Calculated properties

When Pt4Se6TeS (space group Cm, No. 8) is calculated with rev-vdW-DF2, the mass per unit volume is 9.373 g cm⁻³, the avg. NN distance rNN is 2.521 angstrom, the lattice constant a is 12.01 angstrom, the b-axis lattice constant is 3.796 angstrom, the c lattice constant is 11.99 angstrom and the lattice angle β of the conventional cell is 113.6 degrees.